Simulation summary

LiGeSbTe₃ (P3m1) was studied in r²SCAN shifted to the HSE06 gap+SOC, where its computed E_onset − Eg equals 0.08 eV, its direct optical absorption onset E_onset at 10 μm⁻¹ equals 1.29 eV, its linear absorption coefficient (direct transitions, 589 nm) equals 90 per μm and its theoretical maximum power conversion efficiency of a 0.5 μm thick solar cell from direct absorption equals 21.7 %.

Within r²SCAN+rVV10 shifted to the HSE06 gap, RbNpBr₆ (C2/m) is found to have a computed E_onset − Eg of 0.54 eV, a direct optical absorption onset E_onset at 10 μm⁻¹ of 2.43 eV, a linear absorption coefficient (direct transitions, 589 nm) of 2.2 per μm and a theoretical maximum power conversion efficiency of a 0.5 μm thick solar cell from direct absorption of 18.3 %.

Sr₂BiSbS₅ (Cmc2₁) was studied in r²SCAN+rVV10 shifted to the HSE06 gap, where its computed E_onset − Eg equals 0.81 eV, its direct optical absorption onset E_onset at 10 μm⁻¹ equals 1.97 eV, its linear absorption coefficient (direct transitions, 589 nm) equals 16 per μm and its theoretical maximum power conversion efficiency of a 0.5 μm thick solar cell from direct absorption equals 10.9 %.

AgPtPuO₆ (P3̄1c) was studied in r²SCAN shifted to the HSE06 gap, where its computed E_onset − Eg equals 0.06 eV, its direct optical absorption onset E_onset at 10 μm⁻¹ equals 1.24 eV, its linear absorption coefficient (direct transitions, 589 nm) equals 18 per μm and its theoretical maximum power conversion efficiency of a 0.5 μm thick solar cell from direct absorption equals 29.6 %.

Within r²SCAN+U shifted to the HSE06 gap, CsNa2CrO4 (I-42m) is found to have a computed E_onset − Eg of 1.70 eV, a direct optical absorption onset E_onset at 10 μm⁻¹ of 4.27 eV, a linear absorption coefficient (direct transitions, 589 nm) of 0.00 per μm and a theoretical maximum power conversion efficiency of a 0.5 μm thick solar cell from direct absorption of 0.7 %.

TlCuPS₃ (P2₁/c) was studied in r²SCAN shifted to the HSE06 gap+SOC, where its computed E_onset − Eg equals 0.26 eV, its direct optical absorption onset E_onset at 10 μm⁻¹ equals 3.36 eV, its linear absorption coefficient (direct transitions, 589 nm) equals 0.00 per μm and its theoretical maximum power conversion efficiency of a 0.5 μm thick solar cell from direct absorption equals 5.2 %.

BaScTe₃ (C2/m) was studied in r²SCAN+rVV10 shifted to the HSE06 gap, where its computed E_onset − Eg equals 0.30 eV, its direct optical absorption onset E_onset at 10 μm⁻¹ equals 1.94 eV, its linear absorption coefficient (direct transitions, 589 nm) equals 17 per μm and its theoretical maximum power conversion efficiency of a 0.5 μm thick solar cell from direct absorption equals 22.2 %.

Ba₃CrPu₂O₉ (P3̄m1) was studied in r²SCAN shifted to the HSE06 gap, where its computed E_onset − Eg equals 0.11 eV, its direct optical absorption onset E_onset at 10 μm⁻¹ equals 1.91 eV, its linear absorption coefficient (direct transitions, 589 nm) equals 12 per μm and its theoretical maximum power conversion efficiency of a 0.5 μm thick solar cell from direct absorption equals 24.7 %.

MgAlVS₄ (Imma) was studied in r²SCAN shifted to the HSE06 gap, where its computed E_onset − Eg equals 0.33 eV, its direct optical absorption onset E_onset at 10 μm⁻¹ equals 2.38 eV, its linear absorption coefficient (direct transitions, 589 nm) equals 2.9 per μm and its theoretical maximum power conversion efficiency of a 0.5 μm thick solar cell from direct absorption equals 19.8 %.

Sc₄OsCl₄ (C2/c) was studied in r²SCAN shifted to the HSE06 gap, where its computed E_onset − Eg equals 0.16 eV, its direct optical absorption onset E_onset at 10 μm⁻¹ equals 2.06 eV, its linear absorption coefficient (direct transitions, 589 nm) equals 16 per μm and its theoretical maximum power conversion efficiency of a 0.5 μm thick solar cell from direct absorption equals 27.3 %.

Within r²SCAN+U shifted to the HSE06 gap, MgMn2V4O12 (C2) is found to have a computed E_onset − Eg of 0.00 eV, a direct optical absorption onset E_onset at 10 μm⁻¹ of 2.71 eV, a linear absorption coefficient (direct transitions, 589 nm) of 0.00 per μm and a theoretical maximum power conversion efficiency of a 0.5 μm thick solar cell from direct absorption of 16.4 %.

Within r²SCAN shifted to the HSE06 gap+SOC, BaHfTe3 (Pnma) is found to have a computed E_onset − Eg of 0.04 eV, a direct optical absorption onset E_onset at 10 μm⁻¹ of 1.75 eV, a linear absorption coefficient (direct transitions, 589 nm) of 21 per μm and a theoretical maximum power conversion efficiency of a 0.5 μm thick solar cell from direct absorption of 3.0 %.

Within r²SCAN shifted to the HSE06 gap, Na₄U₃ZrN₈ (R3̄m) is found to have a computed E_onset − Eg of 0.02 eV, a direct optical absorption onset E_onset at 10 μm⁻¹ of 2.51 eV, a linear absorption coefficient (direct transitions, 589 nm) of 0.00 per μm and a theoretical maximum power conversion efficiency of a 0.5 μm thick solar cell from direct absorption of 9.8 %.

Within r²SCAN shifted to the HSE06 gap, Cu₂CdSnSeS₃ (Cm) is found to have a computed E_onset − Eg of 0.01 eV, a direct optical absorption onset E_onset at 10 μm⁻¹ of 1.98 eV, a linear absorption coefficient (direct transitions, 589 nm) of 12 per μm and a theoretical maximum power conversion efficiency of a 0.5 μm thick solar cell from direct absorption of 30.7 %.

K₂NaTaTe₄ (I4̄2m) was studied in r²SCAN+rVV10 shifted to the HSE06 gap, where its computed E_onset − Eg equals 0.02 eV, its direct optical absorption onset E_onset at 10 μm⁻¹ equals 2.19 eV, its linear absorption coefficient (direct transitions, 589 nm) equals 8.2 per μm and its theoretical maximum power conversion efficiency of a 0.5 μm thick solar cell from direct absorption equals 27.8 %.

Within r²SCAN+rVV10 shifted to the HSE06 gap, AgScTe₂ (R3̄m) is found to have a computed E_onset − Eg of 0.70 eV, a direct optical absorption onset E_onset at 10 μm⁻¹ of 2.07 eV, a linear absorption coefficient (direct transitions, 589 nm) of 13 per μm and a theoretical maximum power conversion efficiency of a 0.5 μm thick solar cell from direct absorption of 14.2 %.